Simulation summary

Task: estimate the r²SCAN+rVV10 result for PtPoO4 (space group P21/c).
Answer: unit cell volume (Z = 4) 287.3 Å³ and volume per atom 11.97 Å³

Q: What does r2SCAN give for CuIn2AsS2 (space group I-4m2)?
A: The unit-cell volume (12 atoms) is 282.5 Å³.

Task: estimate the r2SCAN result for Hf2Cd (space group I4/mmm).
Answer: unit cell volume 129.7 Å³, number of formula units Z 2 and volume per atom 21.62 Å³

Q: What does PBEsol give for Ta7Pt6 (space group R-3m)?
A: The cell volume V (hexagonal axes) is 643.5 Å³ and the number of atoms in the cell is 39.

Task: estimate the PBEsol result for orthorhombic ZnGeN2 (space group Pna21).
Answer: unit cell volume 185.7 Å³ and number of atoms in the cell 16

Task: estimate the r2SCAN result for AgScZr2 (space group Pmm2).
Answer: cell volume 86.96 Å³ and number of atoms in the cell 4

Q: What does AM05 give for V3In (space group Pm-3n)?
A: The volume of the unit cell is 117.8 Å³ and the number of atoms in the cell is 8.

Q: What does r2SCAN give for Ag2BiInS4 (space group P2/c)?
A: The unit cell volume is 340.0 Å³ and the number of atoms in the cell is 16.

Task: estimate the rVV10 result for MgGeO3 (magnesium metagermanate) (space group P21/m).
Answer: unit cell volume (10 atoms) 124.1 Å³

Task: estimate the r²SCAN+rVV10 result for Ni2B (dinickel boride) (space group I4/mcm).
Answer: unit cell volume 101.5 Å³ and number of atoms in the cell 12

Q: What does r2SCAN give for YRhC2 (space group Amm2)?
A: The unit cell volume is 106.7 Å³ and the number of formula units Z is 2.

Task: estimate the r²SCAN+D4 result for In5GaSb6 (space group C2).
Answer: volume of the conventional unit cell 808.3 Å³, number of atoms in the cell 24 and volume per atom 33.68 Å³

Task: estimate the PET-OMat-S (machine-learned potential) result for Fe5Co3Ni2 (space group P4/mmm).
Answer: unit cell volume (10 atoms) 114.4 Å³ and volume per atom 11.44 Å³

Task: estimate the r2SCAN result for TaCuGa (space group Cmcm).
Answer: unit-cell volume 340.3 Å³ and number of formula units Z 8

Q: What does SevenNet-0 (machine-learned potential) give for YCu4As2 (space group P42/mnm)?
A: The cell volume (Z = 2) is 217.1 Å³.

Q: What does PBEsol give for LiTa3O8 (space group Pmmn)?
A: The volume of the conventional unit cell is 320.1 Å³, the number of atoms in the cell is 24 and the volume per atom is 13.34 Å³.

Q: What does r2SCAN give for CuAsO3 (space group Pnna)?
A: The conventional cell volume (Z = 4) is 354.0 Å³.

Q: What does r2SCAN give for Li5Ca3GeN5 (space group P1)?
A: The cell volume V is 178.8 Å³ and the number of atoms in the cell is 14.

Q: What does WC give for CaBiSeS (space group R3m)?
A: The conventional cell volume (hexagonal axes) is 312.1 Å³ and the number of atoms in the cell is 12.

Q: What does PBEsol give for Sc2NbGaC (space group P4/mmm)?
A: The unit cell volume is 82.17 Å³, the number of formula units Z is 1 and the volume per atom is 16.43 Å³.

Task: estimate the HSE06 result for Li4LaSb3O8 (space group I4mm).
Answer: cell volume V 441.4 Å³, number of formula units Z 2 and volume per atom 13.79 Å³

Task: estimate the PBEsol result for HfZrNb2N4 (space group Cmmm).
Answer: unit cell volume (16 atoms) 176.7 Å³

Q: What does PBEsol give for AuInO2 (space group R-3m)?
A: The volume of the unit cell (hexagonal axes, 12 atoms) is 175.6 Å³.

Task: estimate the HSE06 result for Al4Se5S (space group P1).
Answer: unit cell volume 247.7 Å³, number of formula units Z 1 and volume per atom 24.77 Å³

Task: estimate the r2SCAN result for Li2Mg2Ga5Al (space group R3m).
Answer: unit cell volume (hexagonal axes) 511.8 Å³, number of formula units Z 3 and volume per atom 17.06 Å³

Task: estimate the PBEsol result for K3BeF5 (space group I4/mcm).
Answer: unit cell volume (Z = 4) 541.1 Å³

Q: What does PBEsol give for BaLaSi4 (space group P6/mmm)?
A: The unit-cell volume is 136.3 Å³ and the number of formula units Z is 1.

Task: estimate the PBEsol result for Au3NbS2Te2 (space group Cmm2).
Answer: conventional cell volume 402.2 Å³ and number of formula units Z 2

Task: estimate the PBEsol result for PtFePdNi (space group P2/m).
Answer: volume of the unit cell 52.58 Å³ and number of atoms in the cell 4

Task: estimate the PBE+D3(BJ) result for Ag2Ga2SSe3 (space group P3m1).
Answer: volume of the conventional unit cell 177.5 Å³, number of atoms in the cell 8 and volume per atom 22.19 Å³

Task: estimate the r2SCAN result for hexagonal PuGa3.
Answer: unit cell volume 155.9 Å³, number of atoms in the cell 8 and volume per atom 19.49 Å³

Q: What does r2SCAN give for K3AuPb4 (space group Pmmn)?
A: The volume of the unit cell is 609.0 Å³ and the number of atoms in the cell is 16.